Simulation summary

WC predicts that stannite Cu2HgSnSe4 has a cell volume of 397.9 Å³ and a number of atoms in the cell of 16.